Computed values

NbWIrO9 in P3, No. 143 by r²SCAN+SOC -> D(E) averaged from about 0.4 eV below to about 0.4 eV above E_F 0.321 states/eV per atom